crystal & symmetry & theory & electronic DOS at the Fermi energy [per eV per atom] \\
\hline
Ta$_{3}$Nb$_{4}$Mo & P4/mmm, tetragonal & r2SCAN & 1.19 \\